DFT results

Q: What does HSE06 give for monoclinic CdFe₃N₄ (space group Pc, #7)?
A: The calculated energy gap is 0.00 eV.